Computed values

Crystal & Method & Remark & Result \\
\hline
hexagonal ZnO(0001)A on a cubic HfO2(111) substrate, fit 2 & r²SCAN+rVV10 & - & work of separation 1.78 J/m²; shortest distance across 1.94 Å \\
tetragonal K2HgO2(001) on a cubic Ge(100) substrate & r²SCAN+rVV10 & - & work of separation 0.867 J/m²; shortest distance across 1.83 Å; interface dipole -2.48 eV \\
tetragonal YSi2(001) on a tetragonal HfO2(100) substrate, fit 2 & r²SCAN+rVV10 & this method failed a lab check: work of separation & work of separation 1.08 J/m² \\
CuPd(110) on PdCoO2(01−12) (delafossite structure) & r²SCAN+rVV10 & - & work of separation 2.18 J/m²; work of adhesion (at most twice the metal's surface energy) 2.18 J/m²; contact angle 83 degrees; spacing 1.82 Å \\
cubic Cu(110) on a cubic Rb2TeCl6(110) substrate & r²SCAN+rVV10 & this method failed a lab check: work of separation & work of separation 1.03 J/m² \\
cubic NaCl(100) on a cubic TmNiSb(100) substrate & r²SCAN+rVV10 & - & work of separation 0.452 J/m²; shortest distance across 2.37 Å; interface dipole -1.44 eV \\
cubic RbH(110) on a tetragonal CdSnP2(110) substrate, fit 2 & r²SCAN+rVV10 & - & work of separation 1.07 J/m²; shortest distance across 1.83 Å; interface dipole -3.45 eV \\
P63/mmc Hf(10-11) on P21/c Ca3WO6(10-1) & r²SCAN+rVV10 & this method failed a lab check: work of separation & work of separation 2.74 J/m² \\